1. MnNi2CuN [P4/mmm]: PBEsol+SOC (remark: not the ground state) net magnetic moment 0.74 μB/atom
2. Mo2IrCo5 [Amm2], +2.25% shear strain between [010] and [100]: r²SCAN net magnetic moment 0.47 μB/atom
3. ZrMn4Al8 [I4/mmm]: r²SCAN net magnetic moment 0.74 μB/atom
4. Zr5Al3C2 [Pmmn]: r²SCAN net magnetic moment 0.00 μB/atom